TlBiCdTe3 (R3m) was studied in r²SCAN+rVV10, where its volume of the unit cell (hexagonal axes, 18 atoms) equals 631.1 Å³.
Within r²SCAN+D3(BJ), Al2SeS (P-6m2) is found to have a volume of the unit cell of 186.2 Å³ and a number of formula units Z of 2.
Fe2CoGa (P4/mmm) was studied in GGA-PBE, where its volume of the unit cell equals 48.11 Å³ and its number of formula units Z equals 1.
Cs₂CdTiO₄ (I4̄, No. 82) was studied in r²SCAN, where its volume of the unit cell equals 325.4 Å³ and its number of formula units Z equals 2.
Within LDA, TiNbC₂ (P6̄m2, No. 187) is found to have a volume of the unit cell (Z = 1) of 49.19 Å³.
Within PET-OMAD-S (machine-learned potential), In3AlNP3 (Amm2) is found to have a volume of the unit cell of 342.8 Å³, a number of atoms in the cell of 16 and a volume per atom of 21.43 Å³.
Within PET-MAD-S 1.6+D3(BJ) (machine-learned potential), GeSi₃O₈ (P2/m, No. 10) is found to have a volume of the unit cell of 97.22 Å³, a number of formula units Z of 1 and a volume per atom of 8.101 Å³.
Within r²SCAN+U, AcRuO3 (Pnma) is found to have a volume of the unit cell (Z = 4) of 265.6 Å³.
Within r²SCAN+rVV10, Y₂AuTe (Cmcm, No. 63) is found to have a volume of the unit cell of 422.2 Å³ and a number of atoms in the cell of 16.
Sn₇Pb₇Si₂ (P3m1, No. 156) was studied in r²SCAN, where its volume of the unit cell (Z = 1) equals 573.8 Å³.
Within PET-MAD-S 1.6+D3(BJ) (machine-learned potential), Cd3Br5Cl (Cm) is found to have a volume of the unit cell of 506.8 Å³ and a number of atoms in the cell of 18.
Within EAM (force field), TaCu5Au4 (C2/m) is found to have a volume of the unit cell of 287.5 Å³ and a number of formula units Z of 2.
MgGaAlSe2TeS (P1) was studied in GGA-PBEsol, where its volume of the unit cell (Z = 3) equals 541.9 Å³.
Within GGA-PBEsol, Mg₂STe (P4̄m2, No. 115) is found to have a volume of the unit cell of 109.9 Å³ and a number of atoms in the cell of 4.
B3Al2Sb5 (I-4m2) was studied in AM05, where its volume of the unit cell equals 446.9 Å³ and its number of formula units Z equals 2.
Within r²SCAN+D3(BJ)-ATM, ScMo₅ (P4/mmm, No. 123) is found to have a volume of the unit cell of 97.68 Å³ and a number of formula units Z of 1.
Within PET-MAD-S 1.6+D3(BJ) (machine-learned potential), AlB₃N₄ (Imm2, No. 44) is found to have a volume of the unit cell of 173.2 Å³, a number of atoms in the cell of 16 and a volume per atom of 10.82 Å³.
Cd₃MgS₄ (R3m, No. 160) was studied in GGA-PBEsol, where its volume of the unit cell (hexagonal axes) equals 581.4 Å³, its number of atoms in the cell equals 24 and its volume per atom equals 24.23 Å³.
Within r²SCAN, YTlS₂ (R3̄m, No. 166) is found to have a volume of the unit cell (hexagonal axes) of 314.8 Å³ and a number of atoms in the cell of 12.
Within SevenNet-0 (machine-learned potential), L12 Co₃Pt is found to have a volume of the unit cell (Z = 1) of 48.76 Å³ and a volume per atom of 12.19 Å³.
Within GGA-PBEsol, AlIn2GaTe4 (I222) is found to have a volume of the unit cell of 449.6 Å³ and a number of formula units Z of 2.
Within r²SCAN, NaGaS₃ (P2₁, No. 4) is found to have a volume of the unit cell of 230.8 Å³ and a number of formula units Z of 2.
TaNbC (P3m1, No. 156) was studied in rVV10, where its volume of the unit cell (3 atoms) equals 43.21 Å³.
Within r²SCAN, Ag₆PdF₁₂ (R3̄, No. 148) is found to have a volume of the unit cell (hexagonal axes, Z = 3) of 835.6 Å³.